Calculated properties

r²SCAN predicts that TaPt12Sn3 in P4/mmm has a reflectance at a wavelength of 450 nm of 58 %, a reflectance at a wavelength of 550 nm of 61 %, a reflectance at a wavelength of 633 nm of 58 % and a reflectance at a wavelength of 650 nm of 59 %.